## La$_2$MnAlO$_6$ (R$\bar{3}$)
r2SCAN+rVV10 results
remark: another spin order may be lower
magnetic moment: 4.0 μB per formula unit

## ScCo2Sn (Fm-3m)
r2SCAN meta-GGA results
magnetic moment: 0.00 μB per formula unit

## spinel MgV2O4 (Fd-3m)
MS-B86bl results
remark: not the ground state
magnetic moment: 4.00 μB per formula unit

## CoAu$_2$Ga$_2$ (P3m1)
DFT (PBEsol) results
remark: another spin order may be lower
magnetic moment: 0.71 μB per formula unit

## Sr$_3$Cr$_2$O$_8$ (R$\bar{3}$m)
DFT-LDA results
magnetic moment: 2.00 μB per formula unit

## La2Ni2O5 (C2/c)
r2SCAN meta-GGA results
remark: other calculations of this phase find no net moment
magnetic moment: 2.00 μB per formula unit

## Cr$_6$AlSi (P4/mmm)
r2SCAN+rVV10 results
remark: doubtful; another spin order may be lower
magnetic moment: 5.00 μB per formula unit

## TmLa$_2$O$_4$I (P4/mmm)
DFT (PBEsol) results
remark: another spin order may be lower
magnetic moment: 2.0 μB per formula unit

## Pd5TlSb3 (Cmcm)
r2SCAN meta-GGA results
magnetic moment: 0.00 μB per formula unit

## Bi$_2$CdSe$_4$ (Fd$\bar{3}$m)
r2SCAN+rVV10 results
magnetic moment: 0.00 μB per formula unit

## Rb$_3$TlF$_6$ (R$\bar{3}$)
r2SCAN meta-GGA results
magnetic moment: 0.00 μB per formula unit

## KBaBiCl$_6$ (P31c)
r2SCAN+rVV10 results
magnetic moment: 0.00 μB per formula unit

## Tm$_5$GaTe$_4$ (C2/m)
r2SCAN meta-GGA results
remark: 4f moments left out
magnetic moment: 0.00 μB per formula unit

## Cu$_2$CdGeSe$_3$S (Cm)
r2SCAN+rVV10 results
magnetic moment: 0.00 μB per formula unit

## K$_2$MnBr$_4$ (I4/mmm)
DFT (PBEsol) results
remark: not the ground state
magnetic moment: 5.00 μB per formula unit

## RbSnVO4 (P3)
r2SCAN+rVV10 results
magnetic moment: 0.00 μB per formula unit